| Compound | Symmetry | Case | Method | Remark | Result |
|---|---|---|---|---|---|
| Ba2YSe3 | P-3m1 | - | r2SCAN+rVV10 | - | imaginary part of the dielectric constant due to interband transitions at 3 eV 0.61; imaginary part of the dielectric constant due to interband transitions at 5 eV 5.8 |
| Br3 Cl3 Mo1 Rb1 | #8 | - | r2SCAN+U+rVV10 | - | width of the fully spin-polarized energy window below the VBM 0.05 eV; energy of the other spin channel's band edge above the conduction band minimum 1.00 eV |
| Bi1 Sc2 | #129 | - | DFT-r2SCAN | - | Sc 3d electron count per atom (filled states) 1.9; occupied Sc 3d band center relative to the Fermi level -1.47 eV; Bi 6s electron count per atom (filled states) 1.6; occupied Bi 6s band center relative to the Fermi level -11.68 eV; Bi 6p electron count per atom (filled states) 4.0; occupied Bi 6p band center relative to the Fermi level -3.32 eV |
| Co1 O6 Pb2 V1 | #225 | on the lattice of Pb2CoNbO6 | DFT-r2SCAN | doubtful: the cells may be in different spin or electronic states, so their differences needn't come from the stated change | net spin moment 0.40 μB per atom |
| Hf6 Ir5 Mo1 | #65 | - | DFT-r2SCAN | - | real dielectric function ε_1(633 nm) 6.1; absorptive part ε_2 of the complex permittivity for 633 nm light 19 |
| Al8 Sc1 Y3 | #156 | - | DFT-r2SCAN | - | N_4d(E_F) of Y in states/(eV·Y atom) 0.94; N_3d(E_F) of Sc in states/(eV·Sc atom) 1.14; N_3p(E_F) of Al in states/(eV·Al atom) 0.27 |
| Rh2 Sn3 Ti3 | #189 | - | DFT-r2SCAN | - | stiffness coefficient c11 216 GPa; stiffness coefficient c12 97.8 GPa; stiffness coefficient c13 84.8 GPa; stiffness coefficient c33 232 GPa; stiffness coefficient c44 62.4 GPa |
| In1 Po1 Sn1 | #166 | - | r2SCAN+rVV10 | - | formation enthalpy -0.19 eV atom⁻¹ |